{"formula": "Sr2Rh3Zn", "sg": "R-3m", "xc": "PBEsol", "unit-cell volume (hexagonal axes, Z = 3) [Å³]": 334.1}
{"formula": "cubic cadmium selenide", "sg": "F4̄3m, cubic", "xc": "LDA", "unit-cell volume (Z = 4) [Å³]": 215.2}